Simulation summary

Task: estimate the GGA-PBEsol result for TaIrCoAl (P4mm, tetragonal).
Answer: volume of the unit cell (4 atoms) 54.12 Å³